crystal	space group	method	result
Bi2Sr4O	#107	r2SCAN+rVV10	volume of the conventional unit cell (14 atoms) 438.1 Å³
PtMgLiSb	#216	r2SCAN+rVV10	unit-cell volume 269.3 Å³; number of atoms in the cell 16
CdRh4SbAs2	#123	GGA-PBE	cell volume V (Z = 1) 143.8 Å³; volume per atom 17.98 Å³
TlPbI3	R-3	GGA-PBEsol	cell volume V (hexagonal axes, 30 atoms) 1343 Å³